Computed values

BaMgAlSi2 [I-4m2]
functional: DFT (r2SCAN)
interband ε$_2$ at 3 eV: 18
interband ε$_2$ at 5 eV: 7.3